Simulation summary

crystal & space group & method & remark & net spin moment [μB per atom] & measured \\
\hline
FeVO3 & Pna21 & r2SCAN+U & - & 0.00 & FeVO3 (phase not stated): saturation moment per atom = 0.03 μB (4.2 K, at 11 kG, weak net moment, vibrating coil magnetometer) \\
CsPbBiF6 & No. 63 & r²SCAN & - & 0.00 & - \\
V7B10P2 & No. 187 & GGA-PBE & - & 0.00 & - \\
MnRuO4 & No. 13 & r2SCAN+U & - & 0.17 & - \\
UMnSbN & No. 129 & r²SCAN & - & 0.00 & - \\
PrMgZn4 & No. 216 & r²SCAN & 4f moments left out & 0.00 & - \\
K2PtSe2 & No. 71 & r2SCAN+rVV10 & - & 0.00 & - \\
RbTe & No. 194 & GGA-PBE & - & 0.00 & - \\
Hg4O & No. 51 & r2SCAN+rVV10 & - & 0.00 & - \\
BiTeI & No. 164 & rev-vdW-DF2 & - & 0.00 & - \\
CsNaLi3Cl5 & No. 6 & PBE0 & - & 0.00 & - \\
Ta2CN & No. 194 & r²SCAN & - & 0.00 & - \\
ordered Sn0.5Si0.5O2 & No. 141 & r²SCAN & - & 0.00 & - \\
Tm2CuIn & No. 225 & r²SCAN & 4f moments left out & 0.00 & - \\
LiLaPtPb & F-43m & GGA-PBE & - & 0.00 & - \\
Li2BaSiS4 & No. 121 & r2SCAN+rVV10 & - & 0.00 & - \\